DFT results

crystal & space group & method & result \\
\hline
zircon-type GeO4Th & - & r2SCAN meta-GGA & electron DOS effective mass 0.58 m0; effective density of states in the conduction band at 300 K 1.1e+19 cm⁻³; energy of the next conduction band above the lowest one 1.13 eV; hole effective mass 1.1 m0; mh* (DOS) 7.1 m0; effective density of states for holes at T = 300 K 4.8e+20 cm⁻³ \\
Ga5As2PS3 & Pmm2 & r2SCAN meta-GGA & electron DOS effective mass 0.21 m0; effective density of states in the conduction band at 300 K 2.4e+18 cm⁻³; energy of the next conduction band above the lowest one 0.60 eV; hole effective mass 0.45 m0; mh* (DOS) 1.3 m0; effective density of states for holes at T = 300 K 3.7e+19 cm⁻³ \\
PbPuRb2Se4 & P2/m & r²SCAN+rVV10 & electron DOS effective mass 6.1 m0; effective density of states in the conduction band at 300 K 3.8e+20 cm⁻³; E(next same-spin CB) − E(lowest CB) 0.08 eV; hole effective mass 1.0 m0; mh* (DOS) 1.2 m0; effective density of states for holes at T = 300 K 3.4e+19 cm⁻³ \\
C18H14N4O2S & P-1 & r²SCAN+rVV10 & electron DOS effective mass 8.8 m0; effective density of states in the conduction band at 300 K 6.6e+20 cm⁻³; energy of the next conduction band above the lowest one 0.07 eV; hole effective mass 5.8 m0; mh* (DOS) 6.5 m0; effective density of states for holes at T = 300 K 4.2e+20 cm⁻³ \\
Na2Zn3Cl8 & R-3m & r2SCAN meta-GGA & electron DOS effective mass 0.41 m0; effective density of states in the conduction band at 300 K 6.7e+18 cm⁻³; energy of the next conduction band above the lowest one 0.60 eV; hole effective mass 2.4 m0; mh* (DOS) 11 m0; effective density of states for holes at T = 300 K 9.3e+20 cm⁻³ \\
AgBiFr2I6 & Fm-3m & r²SCAN+rVV10 & electron DOS effective mass 0.56 m0; effective density of states in the conduction band at 300 K 1e+19 cm⁻³; energy of the next conduction band above the lowest one 2.27 eV; hole effective mass 0.38 m0; mh* (DOS) 1.1 m0; effective density of states for holes at T = 300 K 2.9e+19 cm⁻³ \\
Al2Bi4Sr3 & C2/c & r²SCAN+rVV10 & electron DOS effective mass 0.53 m0; effective density of states in the conduction band at 300 K 9.8e+18 cm⁻³; energy of the next conduction band above the lowest one 0.14 eV; hole effective mass 0.19 m0; mh* (DOS) 0.24 m0; effective density of states for holes at T = 300 K 3e+18 cm⁻³ \\
BrIn & Cmcm & r²SCAN+rVV10 & electron DOS effective mass 0.39 m0; effective density of states in the conduction band at 300 K 6.2e+18 cm⁻³; energy of the next conduction band above the lowest one 1.27 eV; hole effective mass 0.30 m0; mh* (DOS) 0.57 m0; effective density of states for holes at T = 300 K 1.1e+19 cm⁻³ \\
Rb2MgGeBr6 & Fm-3m & r²SCAN+rVV10 & electron DOS effective mass 0.85 m0; effective density of states in the conduction band at 300 K 2e+19 cm⁻³; energy of the next conduction band above the lowest one 1.73 eV; hole effective mass 1.2 m0; mh* (DOS) 6.5 m0; effective density of states for holes at T = 300 K 4.1e+20 cm⁻³ \\
Al2O9Rb2V2 & P-1 & r2SCAN meta-GGA & electron DOS effective mass 11 m0; effective density of states in the conduction band at 300 K 9e+20 cm⁻³; energy of the next conduction band above the lowest one 0.10 eV; hole effective mass 10 m0; mh* (DOS) 12 m0; effective density of states for holes at T = 300 K 1e+21 cm⁻³ \\
BaCuSScTe2 & Cmcm & r²SCAN+rVV10 & electron DOS effective mass 0.52 m0; effective density of states in the conduction band at 300 K 9.5e+18 cm⁻³; energy of the next conduction band above the lowest one 0.40 eV; hole effective mass 0.48 m0; mh* (DOS) 0.59 m0; effective density of states for holes at T = 300 K 1.1e+19 cm⁻³ \\
AlF5Mg & C2/c & r2SCAN meta-GGA & electron DOS effective mass 0.55 m0; effective density of states in the conduction band at 300 K 1e+19 cm⁻³; energy of the next conduction band above the lowest one 3.67 eV; hole effective mass 4.1 m0; mh* (DOS) 4.4 m0; effective density of states for holes at T = 300 K 2.3e+20 cm⁻³ \\
ErS4SmTl2 & P2/m & r²SCAN+rVV10 & electron DOS effective mass 1.3 m0; effective density of states in the conduction band at 300 K 3.7e+19 cm⁻³; energy of the next conduction band above the lowest one 0.01 eV; hole effective mass 0.36 m0; mh* (DOS) 0.39 m0; effective density of states for holes at T = 300 K 6.2e+18 cm⁻³ \\
Ca5STe4 & Immm & r²SCAN+rVV10 & electron DOS effective mass 0.96 m0; effective density of states in the conduction band at 300 K 2.4e+19 cm⁻³; energy of the next conduction band above the lowest one 0.11 eV; hole effective mass 0.45 m0; mh* (DOS) 0.51 m0; effective density of states for holes at T = 300 K 9.1e+18 cm⁻³ \\
Na2Te6UY2 & C2/m & r²SCAN+rVV10 & electron DOS effective mass 5.5 m0; effective density of states in the conduction band at 300 K 3.2e+20 cm⁻³; E(next same-spin CB) − E(lowest CB) 0.07 eV; hole effective mass 2.7 m0; mh* (DOS) 4.1 m0; effective density of states for holes at T = 300 K 2.1e+20 cm⁻³ \\
CsNbO6U & P21/c & r2SCAN meta-GGA & electron DOS effective mass 23 m0; effective density of states in the conduction band at 300 K 2.7e+21 cm⁻³; energy of the next conduction band above the lowest one 0.00 eV; hole effective mass 11 m0; mh* (DOS) 12 m0; effective density of states for holes at T = 300 K 1e+21 cm⁻³ \\